r2SCAN+rVV10 shifted to the HSE06 gap gives K₃Ba₂PaS₆ (C2/m, No. 12) a refractive index n (λ → ∞) of 2.05, an electronic dielectric constant of 4.22, a real part of the complex refractive index at 589 nm of 2.15, a birefringence Δn at long wavelengths of 0.069, a 589 nm birefringence of 0.083 and a V-number of 15.

r2SCAN+rVV10 shifted to the HSE06 gap predicts that C₁₂H₁₆MgO₈ (P2₁/c, No. 14) has a refractive index n (λ → ∞) of 1.65, an electronic dielectric constant of 2.73, a real part of the complex refractive index at 589 nm of 1.68, a birefringence Δn at long wavelengths of 0.134, a 589 nm birefringence of 0.148 and a V-number of 32.

r2SCAN+rVV10 shifted to the HSE06 gap predicts that C₂₁H₁₇N (P-1, No. 2) has a refractive index n (λ → ∞) of 1.86, an electronic dielectric constant of 3.47, a real part of the complex refractive index at 589 nm of 1.94, a birefringence Δn at long wavelengths of 0.392, a 589 nm birefringence of 0.463 and a V-number of 14.

r2SCAN+rVV10 shifted to the HSE06 gap gives C₇H₆Cl₂N₂S (P-1, No. 2) a refractive index n (λ → ∞) of 1.86, an electronic dielectric constant of 3.45, a real part of the complex refractive index at 589 nm of 1.91, a birefringence Δn at long wavelengths of 0.407, a 589 nm birefringence of 0.462 and a V-number of 21.

r2SCAN+rVV10 shifted to the HSE06 gap predicts that Pb₂HgCrO₆ (P-1, No. 2) has a refractive index n (λ → ∞) of 2.30, an electronic dielectric constant of 5.27, a real part of the complex refractive index at 589 nm of 2.44, a birefringence Δn at long wavelengths of 0.167, a 589 nm birefringence of 0.226 and a V-number of 9.5.

r2SCAN+rVV10 shifted to the HSE06 gap predicts that K2MoOS3 (Pnma) has a refractive index n (λ → ∞) of 2.22, an electronic dielectric constant of 4.94, a real part of the complex refractive index at 589 nm of 2.46, a birefringence Δn at long wavelengths of 0.267, a 589 nm birefringence of 0.469 and an absorption threshold for vertical transitions at α = 1 μm⁻¹ of 2.57 eV.

r2SCAN+U shifted to the HSE06 gap predicts that KNiGa₂(PO₄)₃·2H₂O (C2/c, No. 15) has a refractive index n (λ → ∞) of 1.59, an electronic dielectric constant of 2.54, a real part of the complex refractive index at 589 nm of 1.61, a birefringence Δn at long wavelengths of 0.029, a 589 nm birefringence of 0.030 and a V-number of 72.

r2SCAN shifted to the HSE06 gap predicts that RbCr₂RhO₈ (C2/m, No. 12) has a refractive index n (λ → ∞) of 2.33, an electronic dielectric constant of 5.41, a real part of the complex refractive index at 589 nm of 2.67, a birefringence Δn at long wavelengths of 0.217, a 589 nm birefringence of 0.580 and an absorption threshold for vertical transitions at α = 1 μm⁻¹ of 2.35 eV.

r2SCAN+U+rVV10 shifted to the HSE06 gap gives RbNiRhBr₆ (P312, No. 149) a refractive index n (λ → ∞) of 2.01, an electronic dielectric constant of 4.04, a real part of the complex refractive index at 589 nm of 2.12, a birefringence Δn at long wavelengths of 0.096, a 589 nm birefringence of 0.140 and a V-number of 10.

r2SCAN+U+rVV10 shifted to the HSE06 gap predicts that RbLiFeBr₄ (I-4, No. 82) has a refractive index n (λ → ∞) of 1.66, an electronic dielectric constant of 2.76, a real part of the complex refractive index at 589 nm of 1.69, a birefringence Δn at long wavelengths of 0.071, a 589 nm birefringence of 0.079 and a V-number of 32.

r2SCAN shifted to the HSE06 gap predicts that Sr₄Al₆O₁₂(SO₄) (I-43m, No. 217) has a refractive index n (λ → ∞) of 1.58, an electronic dielectric constant of 2.49, a real part of the complex refractive index at 589 nm of 1.59, a V-number of 65, an absorption threshold for vertical transitions at α = 1 μm⁻¹ of 6.90 eV and a theoretical absorption onset relative to the band gap of 0.78 eV.

r2SCAN+U shifted to the HSE06 gap gives KMn3FeO8 (Cm) a refractive index n (λ → ∞) of 2.41, an electronic dielectric constant of 5.81, a real part of the complex refractive index at 589 nm of 2.57, a birefringence Δn at long wavelengths of 0.168, a 589 nm birefringence of 0.183 and an absorption threshold for vertical transitions at α = 1 μm⁻¹ of 2.95 eV.